First-principles data

- W2N3 [P-62m]: r2SCAN cell volume (10 atoms) 111.9 Å³
- Tl6SI4 [P4/mnc]: r2SCAN+D3 cell volume 816.9 Å³, number of formula units Z 2
- Cu2AlGaO4 [P2/m]: PBEsol volume of the conventional unit cell 83.24 Å³, number of formula units Z 1
- Al₂As₃In₄Sb₃ [#156]: PBEsol volume of the unit cell (Z = 1) 353.2 Å³, volume per atom 29.44 Å³
- InS [I4/mcm]: PET-OMat-S (machine-learned potential) conventional cell volume 421.3 Å³, number of atoms in the cell 16, volume per atom 26.33 Å³
- Br₄CsF₄KRb₂ [#38]: r2SCAN+D4 conventional cell volume 647.6 Å³, number of formula units Z 2
- Bi₈CsNi₈ [#65]: r2SCAN+rVV10 cell volume V 831.0 Å³, number of atoms in the cell 34, volume per atom 24.44 Å³
- Ca4TiN4 [P-1]: r2SCAN unit-cell volume (Z = 2) 281.7 Å³, volume per atom 15.65 Å³
- Mg₂O₃Zn [#187]: r2SCAN cell volume 133.0 Å³, number of formula units Z 2
- Co2Si-type Pd₂Sn: PBE unit-cell volume (12 atoms) 207.4 Å³, volume per atom 17.28 Å³
- SeTeW [#164]: HSE06+D3 volume of the conventional unit cell (6 atoms) 125.5 Å³, volume per atom 20.92 Å³
- Ga3NPAs [Imm2]: PET-OMAD-S+D3(BJ) (machine-learned potential) volume of the unit cell 205.1 Å³, number of atoms in the cell 12